CsCl-type CdSc was studied in r2SCAN, where its cell volume equals 43.66 Å³ and its number of formula units Z equals 1.
Sn₂InSb in I4̄2d was studied in r2SCAN+rVV10, where its cell volume (16 atoms) equals 563.5 Å³.
AlMo₄W in P1̄ was studied in PBEsol, where its cell volume equals 91.41 Å³ and its number of formula units Z equals 1.
TaSi₅C₆ in P3m1 was studied in r2SCAN+D3(BJ)-ATM, where its cell volume equals 130.8 Å³ and its number of atoms in the cell equals 12.
Within r2SCAN+rVV10, Ge2TeSe in R-3m is found to have a cell volume (hexagonal axes, 12 atoms) of 288.1 Å³.
Ga2SeS in P3m1 was studied in SevenNet-l3i5+D3(BJ) (machine-learned potential), where its cell volume (8 atoms) equals 184.0 Å³.
Within r2SCAN+rVV10, LiCaAlF6 in P-31c is found to have a cell volume (Z = 2) of 205.2 Å³.
Within PBEsol, SnZrSr₂O₆ in P2₁/c is found to have a cell volume of 268.8 Å³ and a number of formula units Z of 2.
Sr2TlTaO6 in Fm-3m was studied in PBEsol, where its cell volume (40 atoms) equals 570.3 Å³.
cubic Ti₂MgO₄ was studied in PBEsol (remark: doubtful), where its cell volume equals 599.4 Å³ and its number of atoms in the cell equals 56.
Within PBE+D3(BJ), GaAuSeTe in P3m1 is found to have a cell volume (Z = 2) of 220.9 Å³ and a volume per atom of 27.61 Å³.
SnNa₂KF₈ in P2/m was studied in r2SCAN, where its cell volume (12 atoms) equals 187.6 Å³.
Within r2SCAN, TiTaP₃O₁₂ in R3c is found to have a cell volume (hexagonal axes, 102 atoms) of 1419 Å³.
Mn3Ag2Zn5 in P4/mmm was studied in PBEsol, where its cell volume equals 137.1 Å³ and its number of atoms in the cell equals 10.
Within PBEsol, Ag3Al5 in Pmmm is found to have a cell volume of 131.1 Å³ and a number of formula units Z of 1.
rhombohedral strontium uranate was studied in r2SCAN, where its cell volume (hexagonal axes, Z = 3) equals 247.0 Å³ and its volume per atom equals 13.72 Å³.
Ca₆LiNa₂N₃Se₃ in C2/m was studied in r2SCAN, where its cell volume (Z = 2) equals 596.6 Å³.
tin niobate (SnNb₂O₆) in C2/c was studied in PBE, where its cell volume equals 484.2 Å³ and its number of atoms in the cell equals 36.
TiHfSn₂O₆ in Fm3̄m was studied in r2SCAN, where its cell volume equals 515.9 Å³ and its number of formula units Z equals 4.
Li4Mg8Ga3Ag in Pm-3m was studied in revTPSS, where its cell volume equals 287.5 Å³, its number of atoms in the cell equals 16 and its volume per atom equals 17.97 Å³.
gold(I,III) chloride (AuCl₂) in Cmce was studied in rVV10, where its cell volume equals 306.6 Å³ and its number of formula units Z equals 4.
Within r2SCAN+rVV10, InTmPbBr₆ in P3̄1c is found to have a cell volume of 649.3 Å³ and a number of atoms in the cell of 18.
Within HSE06, GaNi₃ in Pm3̄m (remark: doubtful) is found to have a cell volume (4 atoms) of 45.18 Å³ and a volume per atom of 11.29 Å³.
Ru₃V in Pm3̄m was studied in optB88-vdW, where its cell volume (4 atoms) equals 55.50 Å³.
Within MACE-MPA-0 (machine-learned potential), TiHfPb₂O₆ in Pmm2 is found to have a cell volume (10 atoms) of 139.7 Å³ and a volume per atom of 13.97 Å³.
Cu₂PtCo in P2/m was studied in PBE, where its cell volume (Z = 1) equals 51.42 Å³ and its volume per atom equals 12.85 Å³.
Zn₂SeS in R3m was studied in SevenNet-0+D3(BJ) (machine-learned potential), where its cell volume (hexagonal axes) equals 252.8 Å³, its number of formula units Z equals 3 and its volume per atom equals 21.07 Å³.
Zr₇HfC₈ in C2/m was studied in PBE, where its cell volume (32 atoms) equals 417.1 Å³ and its volume per atom equals 13.03 Å³.
Ga₃CoYGe in I4mm was studied in r2SCAN, where its cell volume equals 413.5 Å³ and its number of formula units Z equals 4.
Within PBEsol, Rb4PtP2 in C2/m is found to have a cell volume (Z = 2) of 512.9 Å³.
V6SiC3 in P21/m was studied in r2SCAN, where its cell volume (Z = 2) equals 216.2 Å³.
Within r2SCAN+rVV10, silver iodide (AgI) in P6̄m2 is found to have a cell volume (2 atoms) of 57.72 Å³.